* Cs2NpO4 (I4/mmm): r²SCAN volume 20 A^3/atom